First-principles data

We ran r2SCAN on Ti2Mn4Ga3 (space group C2/m) and found that its elastic stiffness C44 is 101 GPa, its elastic stiffness C55 is 64.6 GPa, its elastic stiffness C66 is 84.9 GPa, its elastic stiffness C15 is -1.2 GPa, its elastic stiffness C25 is 18.6 GPa and its elastic stiffness C35 is -7.1 GPa.
When Cu1 Ge2 Mg1 O6 (space group C2/c) is calculated with r2SCAN, the elastic stiffness C46 is 33.5 GPa.
We ran r2SCAN on Rb<sub>2</sub>Pt(H<sub>2</sub>O<sub>2</sub>)(CN)<sub>4</sub> (space group C2/c) and found that its elastic stiffness C44 is 6.0 GPa, its elastic stiffness C55 is 7.9 GPa, its elastic stiffness C66 is 9.7 GPa, its elastic stiffness C15 is 1.2 GPa, its elastic stiffness C25 is -1.9 GPa and its elastic stiffness C35 is -0.9 GPa.
When 3R-TaS2 (space group R3m) is calculated with r2SCAN+rVV10, the elastic stiffness C11 is 213 GPa, the elastic stiffness C12 is 66.2 GPa, the elastic stiffness C13 is 7.3 GPa, the elastic stiffness C33 is 46.9 GPa, the elastic stiffness C44 is 11.5 GPa and the elastic stiffness C14 is 2.8 GPa.